We ran HSE06 on Ga₂Ir₄SrGe₄ (I4̄2m, No. 121) and found that its calculated minimum vertical band gap is 0.744 eV. When BiMnCs (P4/nmm, No. 129) is calculated with r2SCAN+rVV10, the net magnetic moment μ is 0.00 μB/atom.